DFT results

* post-perovskite calcium tin oxide: PBEsol volume of the unit cell 242.8 Å³, number of atoms in the cell 20
* Rb2Pd3Te4 [Fddd]: MACE-MPA-0 (machine-learned potential) unit-cell volume (Z = 8) 2301 Å³